Computed values

Crystal	Symmetry	Method	Remark	Formation energy from the elements [eV/atom]	measured
LiOH	P4/nmm	r2SCAN+rVV10	-	-1.7	formation enthalpy -487.2 kJ/mol, or -1.683 eV/atom (tetragonal, 298 K)
WSi	Pm-3m	MS2	-	0.3	-
SrGaSnH	P3m1	PBE	-	-0.5	-
6H-PbI2	P3m1	r2SCAN+rVV10	-	-0.7	PbI2 (P-3m1): formation enthalpy -175.48 kJ/mol (298 K)
YAgCdP2	P3m1	r2SCAN+rVV10	-	-0.8	-
Lu2SnTe4	C2/m	r2SCAN+rVV10	-	-1.1	-
Fe4(OH)F7	P1	r2SCAN+U	-	-2.3	-
WPo3O9	R-3	r2SCAN+rVV10	-	-1.5	-
LaI	P6_3/mmc	PBE	-	-1.4	-
KTlBi2S4	P2/m	r2SCAN+rVV10	-	-0.7	-
TiO(C2O4)	Imm2	r2SCAN+D4	-	-1.9	-
SrZn5	P6/mmm	LAK	doubtful: it includes the strain energy of another functional's geometry	-0.2	-
InScN2	P3m1	PBEsol	-	-0.9	-
HfZr3N4	C2/m	PBEsol	-	-2.0	-
Tl2CdTe4	I-42d	r2SCAN+rVV10	-	-0.3	-
Ni3AuN	Pm-3m	r²SCAN	-	0.0	-
CaLa2SnO6	P2_1/c	r²SCAN	-	-3.1	-
MgFeO2	C2/m	r2SCAN+U	-	-2.2	-
Cs3SbO4	I-42m	r2SCAN+rVV10	-	-1.7	-
CsTlF3	I4/m	r2SCAN+rVV10	-	-2.5	-
LiBeP	P4/nmm	PBE	-	-0.6	-
SrIn2Te2Cl2	P3m1	r2SCAN+rVV10	-	-1.5	-
BaMgAsH	P3m1	r²SCAN	-	-1.0	-
NaMnAs	P4/nmm	r2SCANh	-	-0.7	-